According to r2SCAN, SrPdCuSb2 in P4/nmm has a Pd 4d electron count per atom (filled states) of 9.4, a palladium 4d band centre (filled states only, Fermi level at zero) of -3.13 eV, a Cu 3d electron count per atom (filled states) of 9.8, a copper 3d band centre (filled states only, Fermi level at zero) of -3.44 eV, a Sb 5s electron count per atom (filled states) of 1.7 and an antimony 5s band centre (filled states only, Fermi level at zero) of -9.64 eV.
According to r2SCAN, Zr7Co2Rh2 in Imm2 has a Zr 4d electron count per atom (filled states) of 3.1, a zirconium 4d band centre (filled states only, Fermi level at zero) of -2.02 eV, a Co 3d electron count per atom (filled states) of 7.9, a cobalt 3d band centre (filled states only, Fermi level at zero) of -2.16 eV, a Rh 4d electron count per atom (filled states) of 8.3 and a rhodium 4d band centre (filled states only, Fermi level at zero) of -3.07 eV.
According to r2SCAN, YScNiZn in F-43m has a Zn 3d electron count per atom (filled states) of 9.9 and a zinc 3d band centre (filled states only, Fermi level at zero) of -7.42 eV.
At the r2SCAN level, CaNiPdP2 in I-4m2 shows a Ni 3d electron count per atom (filled states) of 9.0, a nickel 3d band centre (filled states only, Fermi level at zero) of -1.90 eV, a Pd 4d electron count per atom (filled states) of 9.3, a palladium 4d band centre (filled states only, Fermi level at zero) of -4.18 eV, a P 3p electron count per atom (filled states) of 3.9 and a phosphorus 3p band centre (filled states only, Fermi level at zero) of -4.73 eV.
According to r2SCAN, Cu5ZnAl in Cmcm has a Cu 3d electron count per atom (filled states) of 9.8, a copper 3d band centre (filled states only, Fermi level at zero) of -3.29 eV, a Zn 3d electron count per atom (filled states) of 10, a zinc 3d band centre (filled states only, Fermi level at zero) of -7.60 eV, an Al 3p electron count per atom (filled states) of 3.0 and an aluminum 3p band centre (filled states only, Fermi level at zero) of -3.73 eV.
At the r²SCAN+rVV10 level, C7H8Cl2Pt in C2/c shows a Pt 5d electron count per atom (filled states) of 8.3, a normalized first moment of the occupied Pt 5d projected density of states about the VBM of -2.26 eV, a C 2p electron count per atom (filled states) of 3.0, a H 1s electron count per atom (filled states) of 0.7, a normalized first moment of the occupied H 1s projected density of states about the VBM of -5.64 eV and a Cl 3p electron count per atom (filled states) of 5.5.
According to r²SCAN+rVV10, Pt2Bi5 in C2/c has a Pt 5d electron count per atom (filled states) of 9.0, a platinum 5d band centre (filled states only, Fermi level at zero) of -3.53 eV, a Bi 6s electron count per atom (filled states) of 1.9, a bismuth 6s band centre (filled states only, Fermi level at zero) of -10.92 eV, a Bi 6p electron count per atom (filled states) of 3.1 and a bismuth 6p band centre (filled states only, Fermi level at zero) of -2.95 eV.
According to r2SCAN, delta1-lithium zinc phosphate has a Zn 3d electron count per atom (filled states) of 9.9, a normalized first moment of the occupied Zn 3d projected density of states about the VBM of -3.84 eV, a P 3p electron count per atom (filled states) of 1.1, a normalized first moment of the occupied P 3p projected density of states about the VBM of -5.02 eV, an O 2p electron count per atom (filled states) of 5.2 and a normalized first moment of the occupied O 2p projected density of states about the VBM of -2.78 eV.
At the r²SCAN+rVV10 level, C5H5Cl2Ru in C2/c shows a Ru 4d electron count per atom (filled states) of 6.7, a normalized first moment of the occupied Ru 4d projected density of states about the VBM of -1.96 eV, a C 2p electron count per atom (filled states) of 3.0, a H 1s electron count per atom (filled states) of 0.7, a normalized first moment of the occupied H 1s projected density of states about the VBM of -6.89 eV and a Cl 3p electron count per atom (filled states) of 5.4.
At the r2SCAN level, Y2Pt4GaGe3 in P-4m2 shows an Y 4d electron count per atom (filled states) of 2.0, an yttrium 4d band centre (filled states only, Fermi level at zero) of -2.77 eV, a Pt 5d electron count per atom (filled states) of 9.0, a platinum 5d band centre (filled states only, Fermi level at zero) of -4.08 eV, a Ga 4s electron count per atom (filled states) of 1.1 and a gallium 4s band centre (filled states only, Fermi level at zero) of -7.24 eV.
According to r2SCAN, AgSbSeS in P4/mmm has an Ag 4d electron count per atom (filled states) of 9.8, a silver 4d band centre (filled states only, Fermi level at zero) of -3.71 eV, a Sb 5s electron count per atom (filled states) of 1.9, an antimony 5s band centre (filled states only, Fermi level at zero) of -9.07 eV, a Sb 5p electron count per atom (filled states) of 2.5 and a Se 4p electron count per atom (filled states) of 4.7.
According to r2SCAN, Y2CrN4 in P21/m has an Y 4d electron count per atom (filled states) of 1.3, a normalized first moment of the occupied Y 4d projected density of states about the VBM of -2.63 eV, a Cr 3d electron count per atom (filled states) of 4.2, a normalized first moment of the occupied Cr 3d projected density of states about the VBM of -3.72 eV, a N 2p electron count per atom (filled states) of 4.0 and a normalized first moment of the occupied N 2p projected density of states about the VBM of -2.49 eV.